We ran r2SCAN+U on Fe₂SiO₄F [No. 15] and found that its largest atomic moment is 3.91 μB, its magnetisation is 0.00 T and its lead of parallel spins over the best other order is -17 meV per magnetic atom.
We ran r2SCAN+rVV10 on ThUTe [No. 99] and found that its largest atomic moment is 1.58 μB, its magnetisation is 0.00 T, its size of the spin polarisation at Fermi level is 6 % and its lead of parallel spins over the best other order is -29 meV per magnetic atom.
When LiCoP [No. 129] is calculated with r2SCAN meta-GGA (remark: the magnetic order is undecided), the largest atomic moment is 0.45 μB, the magnetisation is 0.13 T, the size of the spin polarisation at Fermi level is 45 % and the lead of parallel spins over the best other order is 0.0 meV per magnetic atom.
When AgFeCl₃ [No. 20] is calculated with r2SCAN+rVV10, the largest atomic moment is 3.51 μB and the magnetisation is 0.00 T.